{"formula": "L21 MnNi2Si", "xc": "DFT-PBE", "magnetic moment [μB/formula unit]": 3.77}
{"formula": "GeV2Se5", "sg": "No. 12", "xc": "r2SCAN+rVV10", "remark": "the magnetic order is undecided", "magnetic moment [μB/formula unit]": 0.00}
{"formula": "EuUS2", "sg": "No. 166", "xc": "DFT-r2SCAN", "remark": "the magnetic order is undecided", "magnetic moment [μB per formula unit]": 9.91}
{"formula": "Hf4Ti2RhIr5Bi2Sb4", "sg": "No. 11", "xc": "DFT-r2SCAN", "net moment [μB/formula unit]": 0.00}